Calculated properties

Within hybrid DFT (HSE06), Cl on N's site in amorphous Si2N2O (mean over sites) (remark: this method missed its lab check in oxides; a learned potential made the glass; only 2 of 6 sites gave a value) is found to have a vertical level above valence band (charge +1 to +2) of 0.41 eV, a vertical level below conduction band (charge +1 to +2) of 4.33 eV, a vertical level above valence band (charge +1 to 0) of 3.97 eV and a vertical level below conduction band (charge +1 to 0) of 0.77 eV.